Calculated properties

DFT-HSE06 predicts that AgSn2Sb3 [Cc] has a computed E_gap with SO coupling of 0.00 eV.
r2SCAN+rVV10 predicts that monoclinic Tl₂CdUS₄ [P2/m, monoclinic] has a m*_DOS (electrons) of 1.7 m₀, an effective conduction band density of states (300 K) of 5.8e+19 cm^-3, a splitting between the lowest CB and the next like-spin CB of 0.02 eV, an energy of the opposite-spin conduction band minimum above the CBM of 0.43 eV, an effective mass (holes) of 2.0 m₀ and a density of states effective mass of holes of 3.4 m₀.
DFT-r2SCAN predicts that trigonal Ti₈In₄CN₃ [P3̄m1, trigonal] has a second-order elastic constant C11 of 261 GPa, a second-order elastic constant C12 of 61.7 GPa, a second-order elastic constant C13 of 98.9 GPa, a second-order elastic constant C33 of 261 GPa, a second-order elastic constant C44 of 101 GPa and a second-order elastic constant C14 of 1.2 GPa.
r2SCAN+rVV10 gives rhombohedral RbPaSb₂ [R3̄m, rhombohedral] (elements: metals) a lowest E_f (antisite pair) of 4.00 eV.
r2SCAN+rVV10 predicts that monoclinic RhTeCl [C2/m, monoclinic] has a layer thickness d (between outermost atomic centres) of 2.77 angstrom, an interlayer spacing in the crystal of 5.72 angstrom and a closest interlayer contact distance of 3.68 angstrom.
HSE06 + spin-orbit coupling predicts that conduction electrons in triclinic Sr₄Sn₄O₁₁ [P1, triclinic] has a Seebeck coefficient α for a doping density of 1e+18/cm³ at room temperature of -521 uV/K, a Seebeck coefficient α for a doping density of 1e+19/cm³ at room temperature of -328 uV/K, a Seebeck coefficient α for a doping density of 1e+20/cm³ at room temperature of -161 uV/K and a Seebeck coefficient α for a doping density of 1e+21/cm³ at room temperature of -68 uV/K.
r2SCAN+rVV10 predicts that the (100) surface of MgLa2Y [I-4m2] (9.9 Å film) has a computed band gap Eg of 0.0 eV.
r2SCAN+rVV10 gives CdGe6Te7 [R3] a modulus of elasticity in shear of 18 GPa and a modulus of elasticity of 46 GPa.
DFT-r2SCAN gives hexagonal In₅Ga₅Sn [P6̄m2, hexagonal] a L* value of 95, a color coordinate a* of 0.00, a b* value of 0.00 and a C*ab of 1.
r2SCAN+DMFT at 600 K with a fixed double counting, paramagnetic predicts that V5Si3N [P63/mcm] has a DMFT-calculated electronic gap of the paramagnet of 0.0 eV, a DFT+DMFT mass enhancement factor of 1.25, a DMFT-calculated electronic heat capacity coefficient per f.u. of 18.1 mJ/(mol K²), a max. local √⟨m_z²⟩ (DMFT) of 1.80 μ_B and a largest screened local moment along one axis from paramagnetic DMFT of 0.19 μ_B.
r2SCAN + spin-orbit coupling predicts that conduction electrons in tetragonal Dy₂CdGe₂ [P4/mbm, tetragonal] (remark: The undoped crystal's own electrons and holes change the coefficient by 10 μV/K or more up to 10²¹ per cm³ at 300 K, up to 10²¹ at 600 K and up to 10²¹ at 900 K, and the second set's often at heavier doping and lower temperature too. Those values, of which some even have their sign reversed, hang on the overlap, and on giving electrons and holes the same relaxation time. r2SCAN can close a real gap. In the DFT code and without spin-orbit coupling, HSE06 gives these bands no gap) has a Seebeck coefficient α for a doping density of 1e+18/cm³ at 900 K of 6 uV/K, a Seebeck coefficient α for a doping density of 1e+19/cm³ at 900 K of 6 uV/K, a Seebeck coefficient α for a doping density of 1e+20/cm³ at 900 K of 6 uV/K and a Seebeck coefficient α for a doping density of 1e+21/cm³ at 900 K of 7 uV/K.
DFT-r2SCAN predicts that VNi6Al [P4/mmm] has an unscreened intraband plasma energy of 2.01 eV, a first (lowest) plasmon energy of 12.91 eV, a plasmonic figure of merit −ε′/ε″ at 633 nm of 0.35, a solar absorptance αs (opaque) of 32 %, a visible light transmission (VLT) through a 10 nm film of 12 % and a hyperbolic bandwidth of 0.00 eV.